Simulation summary

| compound | symmetry | case | method | (0/−) level relative to the valence band maximum [eV] | (0/−) level's depth below the conduction band minimum [eV] |
|---|---|---|---|---|---|
| Sr3Mg2Cu2As4 | P-3m1 | Cu on Mg's site | r2SCAN with HSE06 band edges | 0.02 | 0.98 |